First-principles data

Crystal	Symmetry	Functional	Remark	Result	experiment
Hf2Rh	I4/mmm	PBEsol+DMFT	-	electronic heat capacity coefficient γ 5.286 mJ/(mol K²)	Hf2Rh (Ti2Ni type, Fd-3m): Sommerfeld coefficient 8.37 mJ/(mol K²) (annealed 2 h at 1300 °C, low-temperature specific heat)
Pt2AgGa	P4/mmm	PET-OMAD-S (machine-learned potential)	-	lowest optical phonon at the zone centre (negative if imaginary) 70.10 cm⁻¹; mean linear thermal expansion coefficient at 300 K 11.41 10⁻⁶/K; mean Grüneisen parameter at 300 K 2.298; heat capacity at constant pressure at 300 K 98.48 J/(mol K); entropy at 298.15 K 157.32 J/(mol K)	-
LaMg14Al	P-6m2	r2SCAN meta-GGA	-	energy above hull 112 meV/atom; cohesive energy 1.93 eV/atom; states at Fermi level 0.48 per eV per atom; unenhanced Sommerfeld coefficient 18.2 mJ/(mol K²); density 2.23 g/cm³	-
Nb3Rh	Pm-3n	r2SCAN meta-GGA	-	lowest optical phonon at the zone centre (negative if imaginary) 109.8 cm⁻¹; mean linear thermal expansion coefficient at 300 K 5.688 10⁻⁶/K; mean Grüneisen parameter at 300 K 1.554; heat capacity at constant pressure at 300 K 97.32 J/(mol K); entropy at 298.15 K 132.64 J/(mol K)	-
amorphous Al2O3–HfO2 (69.5 mol% Al2O3, 30.5 mol% HfO2)	-	r²SCAN+rVV10	a learned potential made the glass	vibrational entropy at 300 K 1.73 k_B per atom; zero-point energy 86.6 meV/atom	-
Rb3Ce3PuS8	R-3m	r²SCAN+rVV10	-	energy above hull 13 meV/atom; cohesive energy 4.99 eV/atom; states at Fermi level 1.02 per eV per atom; unenhanced Sommerfeld coefficient 36.0 mJ/(mol K²); density 4.25 g/cm³	-
Ti2ZrMoS8	P2/m	PBEsol+DMFT	-	electronic heat capacity coefficient γ 20.69 mJ/(mol K²)	-
Sc6Mg2CN	Fm-3m	r2SCAN meta-GGA	-	energy above hull 0.0 meV/atom; cohesive energy 4.65 eV/atom; states at Fermi level 0.53 per eV per atom; unenhanced Sommerfeld coefficient 12.4 mJ/(mol K²); density 3.01 g/cm³	-